Calculated properties

Formula  Symmetry  Case  Method  Result
langasite Ba3Co3TeO14P2  -  -  r²SCAN+U  shear modulus of elasticity 31.8 GPa; E 84.7 GPa; transverse contraction ratio 0.33; mass density 5.00 g/cm^3; bulk modulus of elasticity 81.8 GPa; AU 0.49
Ti3Mn4Sb  Im-3m  double counting: fixed, bands: pbesol, kelvin: 600  PBEsol+DMFT at 600 K with a fixed double counting, paramagnetic  gap in the paramagnetic DMFT spectral function 0.0 eV; DMFT mass enhancement 1/Z 2.08; Sommerfeld coefficient γ per formula unit from DMFT 59.0 mJ/(mol K²); DMFT long-time local moment along one axis in the paramagnetic state, maximum over sites 1.01 μ_B; highest DMFT-calculated instantaneous local moment along the quantization axis 2.22 μ_B
BaMnIn2I6  R3  -  r²SCAN+U+rVV10  absolute value of the nuclear quadrupole coupling constant of manganese 1.08 MHz; highest ν_NQR(Mn) 0.323 MHz
monoclinic Au2MgF8  C2/m  -  r²SCAN+rVV10  average electron effective mass 1.30 mₑ
tetragonal Cu2GeO4  I4_1/a  -  HSE06+D3  ΔEf -1.01 eV atom⁻¹
hexagonal GaInZnNi3  P-6m2  -  PBEsol  mass density 8.06 g/cm^3; DOS at the Fermi level 0.40 per eV per atom
tetragonal Ag2BeGeSe4  I-4  -  PET-OMat-S (machine-learned potential)  modulus of rigidity (Hill average) 19.34 GPa; modulus of elasticity (Hill average) 51.73 GPa; C11 75.85 GPa; C12 46.12 GPa; C13 43.97 GPa; C33 61.57 GPa
orthorhombic AlGa2CuIr2Ti3  Amm2  -  r2SCAN  D(EF) with spin-orbit interaction 0.24 per eV per atom
tetragonal Ga4AuCu3La2  P-4m2  -  r2SCAN  mean Bader basin volume V_Bader of La 22.0 Å³; mean Bader basin volume V_Bader of Cu 16.8 Å³; mean Bader basin volume V_Bader of Au 24.0 Å³; mean Bader basin volume V_Bader of Ga 17.7 Å³
rhombohedral Ag8PdCa3  R3m  -  r2SCAN  interband contribution to ε2 at 3 eV 3.2; interband contribution to ε2 at 5 eV 4.3
trigonal Zn5CdS5Se  P3m1  -  PET-MAD-S 1.6 (machine-learned potential)  compression modulus 69 GPa
monoclinic MnCuLa2O6  C2/m  -  r²SCAN+U  density of states effective mass for electrons 2.2 mₑ; Nc at 300 K 8.4e+19 cm^-3; splitting between the lowest CB and the next like-spin CB 1.31 eV; hole effective mass 0.98 mₑ; density of states effective mass of holes 2.0 mₑ; effective valence band density of states (300 K) 6.9e+19 cm^-3
orthorhombic In2Ag5La  Pnma  -  r2SCAN  mass density 8.59 g/cm^3; ΔE vs. competing phases 57 meV per atom; cohesive energy 3.09 eV atom⁻¹; DOS at the Fermi level 0.40 per eV per atom
YMgB4  Pbam  -  r2SCAN  Vzz(Y) -1.35 ×10²¹ V/m²; ηQ(Y) 0.54; Vzz(Mg) -0.35 ×10²¹ V/m²; ηQ(Mg) 0.33; absolute value of the nuclear quadrupole coupling constant of magnesium 1.68 MHz; highest ν_NQR(Mg) 0.493 MHz
monoclinic Ir2Ni2S5  C2/c  -  r²SCAN+rVV10  magnetic moment per atom 0.00 μ_B/atom
monoclinic La6As5Se  C2/m  -  r²SCAN+rVV10  Bader partial charge averaged over La sites 1.66 e; Bader partial charge averaged over As sites -1.72 e; Bader partial charge averaged over Se sites -1.39 e